Simulation summary

TaWSe4 in P-6m2 by r²SCAN+rVV10 → hyperbolic window width 0.16 eV, ⟨ε2^inter⟩ (800–2500 nm) 2.4
LaGe2 in Cmmm by DFT (r2SCAN) → hyperbolic window width 0.00 eV, ⟨ε2^inter⟩ (800–2500 nm) 29
Np2Co2In in P4/mbm by DFT (r2SCAN) → hyperbolic window width 0.00 eV, ⟨ε2^inter⟩ (800–2500 nm) 49
Sc3Pt3Zn in Cmcm by DFT (r2SCAN) → hyperbolic window width 0.00 eV, ⟨ε2^inter⟩ (800–2500 nm) 40
VFe9Al2 in P4/mmm by DFT (r2SCAN) → hyperbolic window width 0.00 eV, ⟨ε2^inter⟩ (800–2500 nm) 52
BaRhCuSb2 in P4/nmm by DFT (r2SCAN) → hyperbolic window width 0.00 eV, ⟨ε2^inter⟩ (800–2500 nm) 27
Ti4Mo3Rh in Pmmm by DFT (r2SCAN) → hyperbolic window width 0.00 eV, ⟨ε2^inter⟩ (800–2500 nm) 44
YRhPtSi2 in I-4m2 by DFT (r2SCAN) → hyperbolic window width 0.00 eV, ⟨ε2^inter⟩ (800–2500 nm) 32
SrMg2Au in Cmcm by DFT (r2SCAN) → hyperbolic window width 0.00 eV, ⟨ε2^inter⟩ (800–2500 nm) 33
Ni6Zn5Ge in Immm by DFT (r2SCAN) → hyperbolic window width 0.00 eV, ⟨ε2^inter⟩ (800–2500 nm) 24
Cu3AgZn2 in C2/m by DFT (r2SCAN) → hyperbolic window width 0.00 eV, ⟨ε2^inter⟩ (800–2500 nm) 25
BaPd2Ge2 in Cmcm by DFT (r2SCAN) → hyperbolic window width 0.00 eV, ⟨ε2^inter⟩ (800–2500 nm) 18
Mg2Ni3Si in P6_3/mmc by DFT (r2SCAN) → hyperbolic window width 0.00 eV, ⟨ε2^inter⟩ (800–2500 nm) 54
ZrS in P4/nmm by DFT (r2SCAN) → hyperbolic window width 0.00 eV, ⟨ε2^inter⟩ (800–2500 nm) 17
ScMgZn3 in Cmcm by DFT (r2SCAN) → hyperbolic window width 0.00 eV, ⟨ε2^inter⟩ (800–2500 nm) 45
Ba3ScNb2O9 in P-3m1 by DFT (r2SCAN) → hyperbolic window width 0.00 eV, ⟨ε2^inter⟩ (800–2500 nm) 0.28
CoZn in Pmma by DFT (r2SCAN) → hyperbolic window width 0.00 eV, ⟨ε2^inter⟩ (800–2500 nm) 49
ScMg2Zn9 in R-3m by DFT (r2SCAN) → hyperbolic window width 0.00 eV, ⟨ε2^inter⟩ (800–2500 nm) 46
Zr3NiIrCuAl3 in P-6 by DFT (r2SCAN) → hyperbolic window width 0.31 eV, ⟨ε2^inter⟩ (800–2500 nm) 34
In3Ga in Cmcm by DFT (r2SCAN) → hyperbolic window width 0.00 eV, ⟨ε2^inter⟩ (800–2500 nm) 85
ZrCu3Zn9 in C2/m by DFT (r2SCAN) → hyperbolic window width 0.00 eV, ⟨ε2^inter⟩ (800–2500 nm) 48
La2Cu4Ga3Si in P-4m2 by DFT (r2SCAN) → hyperbolic window width 0.00 eV, ⟨ε2^inter⟩ (800–2500 nm) 32
CaPt4Sb2 in P42/mnm by DFT (r2SCAN) → hyperbolic window width 0.00 eV, ⟨ε2^inter⟩ (800–2500 nm) 45
Ta3Mo13 in Amm2 by DFT (r2SCAN) → hyperbolic window width 0.00 eV, ⟨ε2^inter⟩ (800–2500 nm) 32